Within r2SCAN, SrGaO(BO₃) [No. 55] is found to have a 2p orbital population per O atom (occupied states) of 5.0 and an oxygen 2p band centre (filled states only, valence band top at zero) of -2.04 eV.